{"compound": "Ag2S", "space_group": "P2_12_12_1, orthorhombic", "method": "r2SCAN, harmonic", "min. optical phonon freq. at Γ (DFT-r2SCAN, neg. if imag.) [cm⁻¹]": 25, "highest zone-centre mode frequency from r²SCAN, neglecting LO–TO splitting [cm⁻¹]": 272, "lowest phonon frequency at cell-doubling wave vectors from r2SCAN (negative values denote imaginary modes) [cm⁻¹]": 18, "largest imaginary phonon frequency (r2SCAN, given as negative, 0 if none) [cm⁻¹]": 0, "maximum phonon energy ħω_max (r²SCAN) [cm⁻¹]": 276, "r²SCAN mean phonon frequency [cm⁻¹]": 123}
{"compound": "Li5Ba3Cu2", "space_group": "P4/mbm", "method": "r2SCAN, harmonic", "min. optical phonon freq. at Γ (DFT-r2SCAN, neg. if imag.) [cm⁻¹]": 38, "highest zone-centre mode frequency from r²SCAN, neglecting LO–TO splitting [cm⁻¹]": 384, "lowest phonon frequency at cell-doubling wave vectors from r2SCAN (negative values denote imaginary modes) [cm⁻¹]": 23, "largest imaginary phonon frequency (r2SCAN, given as negative, 0 if none) [cm⁻¹]": 0, "maximum phonon energy ħω_max (r²SCAN) [cm⁻¹]": 384, "r²SCAN mean phonon frequency [cm⁻¹]": 153}